| Compound | Symmetry | Case | Functional | Remark | Result |
|---|---|---|---|---|---|
| NaCuTiS3 | Pnma | - | HSE06 | - | calculated min. direct gap 0.96 eV |
| AgAs2F12(100) surface | P-1 | F termination above 2 F, from the bulk band edges | r2SCAN+rVV10 | - | valence band maximum below the vacuum level 10.12 eV |
| GaLaMnO5 | Pbam | - | r2SCAN+U | - | atomic volume 11.9 Å^3/atom |
| Tl2PdCl4 | P4/mmm | at 300 K | r2SCAN+rVV10 | - | cubic anharmonic force as a percentage of the harmonic force at classical thermal displacements 22; four-phonon scattering as a percentage of all scattering of heat-carrying phonons 18; coherence contribution to lattice thermal conductivity in percent 16 |
| Pnma YF3(010) on P4/nmm PbBrF(001) | - | - | r2SCAN+rVV10 with HSE06 band edges | - | valence band offset Ev(YF3) − Ev(PbBrF) -3.39 eV; conduction band offset Ec(YF3) − Ec(PbBrF) 3.67 eV |
| Y3ScMg4 | P4/mmm | - | r²SCAN | - | ε2^inter(0.5 eV) 38; ε2^inter(0.75 eV) 22; ε2^inter(1 eV) 17; ε2^inter(1.25 eV) 19; ε2^inter(1.5 eV) 22; ε2^inter(2 eV) 17 |
| AlPSeZn | R3m | at 600 kelvin | r²SCAN | - | a-axis phonon thermal conductivity κph 12 W/m·K; b-direction phonon thermal conductivity kph 12 W/m·K; κ_lat (c axis) 8.9 W/m·K |
| NTi4 | Pm-3m | - | TM | - | ΔEf -0.79 eV per atom |
| BaMnF6 | R-3m | - | r2SCAN+U | - | ΔEf -3.29 eV per atom |
| Mn4AlC2As | P-6m2 | no spin | HSE06 | - | calculated band-gap energy 0.00 eV |
| AlSb4SnZr10 | I422 | - | r²SCAN | - | G 58.3 GPa; elastic modulus 150 GPa; ν 0.29; ρ 7.32 g cm⁻³; bulk modulus B 116 GPa; universal anisotropy index A^U 0.45 |
| Al5AuRh4 | P4/mmm | - | r²SCAN | - | Fermi-level DOS including spin-orbit effects 0.25 per eV per atom |
| CoNb8 | I4/mmm | - | PET-OMat-S (machine-learned potential) | - | atomic volume 17.5 Å^3/atom |
| NiSO3·6H2O | R3 | - | r2SCAN+U+rVV10 | - | Ni 3d PDOS per atom integrated over occupied states 8.2; Ni 3d-band center vs. VBM (occupied states) -2.39 eV; H 1s PDOS per atom integrated over occupied states 0.4; H 1s-band center vs. VBM (occupied states) -7.48 eV; S 3p PDOS per atom integrated over occupied states 2.1; S 3p-band center vs. VBM (occupied states) -4.73 eV |
| As4AuO32Pr7V4 | I-42m | - | r²SCAN | 4f moments left out | net spin moment 0.00 μB per atom |
| ErAlO3 | Pnma | - | HSE06 | 4f levels left out | calculated min. direct gap 7.83 eV |